[r²SCAN] Ti₃S₄ (C2/m): density = 3.75 g/cm³ [lab value: density 3.798 g/cm³ (monoclinic superstructure of NiAs type, powder, pycnometry)]
[HISS] Cd₂Zn₃SSe₄ (C2): mean electron mass = 0.15 electron masses